{"formula": "LiTiF5", "sg": "C2/c, #15", "case": "Li_{i}", "xc": "r2SCAN with HSE06 band edges", "remark": "further charges may be stable; Its formation energy is below zero at every Fermi level, so either the crystal takes up this defect in bulk, or a competing phase that would limit it isn't listed", "E(+/0) - E_VBM [eV]": 4.42, "E_CBM - E(+/0) [eV]": 1.96}
{"formula": "r-BS", "sg": "R-3m, #166", "case": "V_{S}", "xc": "HSE06", "E(+/0) - E_VBM [eV]": 0.40, "E_CBM - E(+/0) [eV]": 2.56, "E(0/2−) - E_VBM [eV]": 1.27, "E_CBM - E(0/2−) [eV]": 1.68}
{"formula": "barium tetragermanate-type BaSi4O9", "sg": "P321, #150", "case": "Al_{Si}, Wyckoff position 1a (0, 0, 0)", "xc": "HSE06", "remark": "further charges may be stable", "E(+/−) - E_VBM [eV]": 0.87, "E_CBM - E(+/−) [eV]": 5.59}
{"formula": "C11H10Cu2I2N2S", "sg": "P-1, #2", "case": "O_{N}, Wyckoff position 2i (0.13, 0.42, 0.38)", "xc": "DD-RSH-CAM", "E(+/0) - E_VBM [eV]": 1.77, "E_CBM - E(+/0) [eV]": 2.56, "E(0/−) - E_VBM [eV]": 4.13, "E_CBM - E(0/−) [eV]": 0.20}
{"formula": "MgSO4", "sg": "Pnma, #62", "case": "vanadium-for-magnesium substitution", "xc": "HSE06", "E(2+/+) - E_VBM [eV]": 0.75, "E_CBM - E(2+/+) [eV]": 7.09, "E(+/0) - E_VBM [eV]": 3.21, "E_CBM - E(+/0) [eV]": 4.63, "E(0/−) - E_VBM [eV]": 7.61, "E_CBM - E(0/−) [eV]": 0.23}
{"formula": "monoclinic HfO2", "sg": "P2_1/c, #14", "case": "S_{O}–N_{i} pair", "xc": "PBE0", "remark": "S_O–N_i(+6) may not be converged; S_O–N_i(+5) can rearrange into a lower defect; S_O–N_i(+5) may not be converged; S_O–N_i can rearrange into a lower defect; a level of S_O–N_i may be missing", "E(6+/5+) - E_VBM [eV]": 1.18}
{"formula": "ScInO3", "sg": "R-3, #148", "case": "V_{In}", "xc": "r2SCAN with HSE06 band edges", "remark": "further charges may be stable", "E(2+/+) - E_VBM [eV]": 1.21, "E_CBM - E(2+/+) [eV]": 3.67, "E(2−/3−) - E_VBM [eV]": 1.90, "E_CBM - E(2−/3−) [eV]": 2.97}
{"formula": "Li4WO5", "sg": "P-1, #2", "case": "vanadium-for-lithium substitution, Wyckoff position 2i (0.07, 0.19, 0.7)", "xc": "HSE06", "remark": "further charges may be stable", "E(+/−) - E_VBM [eV]": 4.03, "E_CBM - E(+/−) [eV]": 1.03, "E(−/2−) - E_VBM [eV]": 4.54, "E_CBM - E(−/2−) [eV]": 0.52, "E(2−/3−) - E_VBM [eV]": 4.89, "E_CBM - E(2−/3−) [eV]": 0.17}
{"formula": "KSnPS4", "sg": "P2_1/c, #14", "case": "In_{Sn}", "xc": "HSE06", "E(+/−) - E_VBM [eV]": 1.29, "E_CBM - E(+/−) [eV]": 1.27}
{"formula": "Sr7Hf(BO3)6", "sg": "R-3, #148", "case": "O_{i}", "xc": "r2SCAN with HSE06 band edges", "remark": "further charges may be stable", "E(0/−) - E_VBM [eV]": 2.19, "E_CBM - E(0/−) [eV]": 3.93, "E(−/2−) - E_VBM [eV]": 2.69, "E_CBM - E(−/2−) [eV]": 3.44}
{"formula": "Zn2Sn2AsP3", "sg": "C2, #5", "case": "H_{i}", "xc": "r2SCAN with HSE06 band edges", "E(+/−) - E_VBM [eV]": 1.07, "E_CBM - E(+/−) [eV]": 0.32}
{"formula": "HfZrO4", "sg": "Pc, #7", "case": "V_{Hf}, ordered mixed crystal", "xc": "r²SCAN", "remark": "v_Hf can rearrange into a lower defect", "E(2−/4−) - E_VBM [eV]": 1.07}
{"formula": "SrLaMgTaO6", "sg": "Pc, #7", "case": "Ti_{Ta}", "xc": "DD-RSH-CAM", "E(+/−) - E_VBM [eV]": 2.02, "E_CBM - E(+/−) [eV]": 5.16, "E(−/2−) - E_VBM [eV]": 5.40}
{"formula": "Mg2HgZnSe4", "sg": "I-42m, #121", "case": "F_{Se}", "xc": "r2SCAN+rVV10 with HSE06 band edges", "remark": "further charges may be stable", "E(+/−) - E_VBM [eV]": 1.71, "E_CBM - E(+/−) [eV]": 0.42}
{"formula": "Mg2SnSiP4", "sg": "I-4", "case": "Al on Sn's site", "xc": "HSE06", "remark": "further charges may be stable", "E(0/−) - E_VBM [eV]": 0.19, "E_CBM - E(0/−) [eV]": 2.16}
{"formula": "ZnS", "sg": "P3m1, #156", "case": "S_{Zn}, 1b site (1/3, 2/3, 0.13)", "xc": "DD-RSH-CAM", "E(−/2−) - E_VBM [eV]": 2.74, "E_CBM - E(−/2−) [eV]": 1.36}
{"formula": "Ga2GeO5", "sg": "Cmcm", "case": "interstitial Ga", "xc": "r2SCAN with HSE06 band edges", "remark": "further charges may be stable", "E(3+/+) - E_VBM [eV]": 4.02, "E_CBM - E(3+/+) [eV]": 0.52}
{"formula": "GeAt4O12", "sg": "P-1, #2", "case": "W_{At}, Wyckoff position 2i (0.49, 0.78, 0.73)", "xc": "DD-RSH-CAM", "E(+/−) - E_VBM [eV]": 2.53, "E_CBM - E(+/−) [eV]": 1.57}
{"formula": "Cd3ZnTe4", "sg": "P-43m, #215", "case": "H_{i}", "xc": "HSE06", "E(+/−) - E_VBM [eV]": 1.20, "E_CBM - E(+/−) [eV]": 0.51}
{"formula": "Mg2BrCl3", "sg": "R-3m, #166", "case": "Li_{Mg}, Wyckoff position 3a (0, 0, 0)", "xc": "r2SCAN+rVV10 with HSE06 band edges", "remark": "further charges may be stable", "E(0/−) - E_VBM [eV]": 1.52, "E_CBM - E(0/−) [eV]": 5.00}
{"formula": "RhSbP", "sg": "P21/c", "case": "Sb vacancy", "xc": "r2SCAN with HSE06 band edges", "remark": "further charges may be stable", "E(0/−) - E_VBM [eV]": 0.54, "E_CBM - E(0/−) [eV]": 0.19}
{"formula": "Ca2BiO2(AsO4)", "sg": "Cmc2_1, #36", "case": "Li_{Ca}", "xc": "r2SCAN with HSE06 band edges", "remark": "further charges may be stable", "E(+/−) - E_VBM [eV]": 0.65, "E_CBM - E(+/−) [eV]": 3.88}
{"formula": "Pb6B10O21", "sg": "P-1", "case": "Cl on O's site, site 2i at 0.45 0.78 0.47", "xc": "DD-RSH-CAM", "remark": "further charges may be stable", "E(+/0) - E_VBM [eV]": 4.32, "E_CBM - E(+/0) [eV]": 1.20, "E(0/−) - E_VBM [eV]": 4.50, "E_CBM - E(0/−) [eV]": 1.02}
{"formula": "orthorhombic BaTiO3", "case": "Ba_{i}", "xc": "r2SCAN with HSE06 band edges", "remark": "By its imaginary polar vibration the perfect crystal would distort at 0 K, and these numbers are for the undistorted form", "E(2+/+) - E_VBM [eV]": 3.44}